crystal & symmetry & system & functional & result \\
\hline
Co2Fe0.75V0.25Al & Fm-3m & random substitutional alloy & DFT (r2SCAN) & mean sizes of spin moments in atomic spheres (Co) 1.26 μB; mean sizes of spin moments in atomic spheres (Fe) 2.99 μB; mean sizes of spin moments in atomic spheres (V) 0.28 μB; mean sizes of spin moments in atomic spheres (Al) 0.07 μB \\
LaTi0.75Rh0.25O3 & Pnma & random alloy & r2SCAN+U & mean sizes of spin moments in atomic spheres (Ti) 0.32 μB; mean sizes of spin moments in atomic spheres (Rh) 1.01 μB \\